Simulation summary

ordered LaIn0.5Ga0.5O3 (P2_1/c, no. 14) by DFT (r2SCAN) -> shear modulus of elasticity 71.7 GPa, Young modulus 188 GPa, transverse contraction ratio 0.31, mass density 7.15 g/cc, hydrostatic bulk modulus 168 GPa, universal anisotropy index (5G_V/GR + KV/KR − 6) 0.17
Mg3Sr4 (I4/mmm, no. 139) by the RPA on a reaction (on r2SCAN's orbitals, with some energies from r2SCAN) (remark: from its rivals and with the correction of another form of a product) -> RPA-calculated energy liberated on incorporation of N2 4.08 eV per molecule